DFT results

Formula; Symmetry; System; Method; Result
intermetallic Ta2Pt3; I4/mmm, no. 139; -; GGA-PBEsol; lowest optical phonon at the zone centre (negative if imaginary) 67.41 cm⁻¹
wurtzite indium(III) nitride; -; biaxial ε∥ = +0.75%, (0001) plane; GFN1-xTB (tight binding); lowest optical phonon at the zone centre (negative if imaginary) 67.60 cm⁻¹
Sr3Zn4; Immm; -; PET-OMAD-S (machine-learned potential); lowest optical phonon at the zone centre (negative if imaginary) 59.37 cm⁻¹
Cs2PbF2At2; I4/mmm, no. 139; at 1.5 GPa; GGA-PBEsol; "lowest optical phonon at the zone centre (negative if imaginary) 26.16 cm⁻¹; mean electronic relative permittivity 4.636; long-wavelength refractive index (mean over directions) 2.153; birefringence (extraordinary less ordinary index) 0.415"